Simulation summary

We ran r²SCAN on a-GaYO₃ on top of SiGe (remark: a learned potential made the glass; this method failed its lab check) and found that its insulator density is 4.961 g/cm^3 and its high-frequency dielectric constant of the insulator is 3.523.

When a-Ga₀.₆P₀.₄O₁.₉ on top of gallium nitride is calculated with r²SCAN (remark: a learned potential made the glass), the insulator density is 3.236 g/cm^3 and the high-frequency dielectric constant of the insulator is 2.441.

When a-Ga₀.₆Al₀.₄O₁.₅ on top of monolayer molybdenum ditelluride is calculated with r²SCAN (remark: a learned potential made the glass; this method failed its lab check), the insulator density is 4.226 g/cm^3 and the high-frequency dielectric constant of the insulator is 3.096.

We ran r²SCAN on a-Al₀.₅Sn₀.₅O₁.₀₇N₀.₄₆ on top of silicon (remark: a learned potential made the glass; this method failed its lab check) and found that its insulator density is 4.866 g/cm^3.

We ran r²SCAN on a-Dy₀.₆Ga₀.₄O₁.₅ on top of silicon (remark: a learned potential made the glass; this method failed its lab check) and found that its insulator density is 7.137 g/cm^3 and its high-frequency dielectric constant of the insulator is 3.650.

We ran r²SCAN on a-Ca₀.₅Ti₀.₅O₁.₀₉N₀.₂₇ on top of 4H-SiC (remark: a learned potential made the glass) and found that its insulator density is 3.153 g/cm^3 and its high-frequency dielectric constant of the insulator is 4.083.

We ran r²SCAN on a-Hf₀.₉Si₀.₁O₁.₄₅N₀.₃₆ on top of silicon (remark: a learned potential made the glass; this method failed its lab check) and found that its insulator density is 8.621 g/cm^3 and its high-frequency dielectric constant of the insulator is 4.450.